{"compound": "half-Heusler NiSnU", "method": "r²SCAN", "net moment [μB/formula unit]": 0.00}
{"compound": "GaPd2RhV2", "space_group": "P-3m1", "method": "PBE", "net moment [μB/formula unit]": 0.00}
{"compound": "Cu2RbS4Ta", "space_group": "C2/m", "method": "r²SCAN", "net moment [μB/formula unit]": 0.00}
{"compound": "Cs2GeSi", "space_group": "C2/c", "method": "r2SCAN+rVV10", "net moment [μB/formula unit]": 0.00}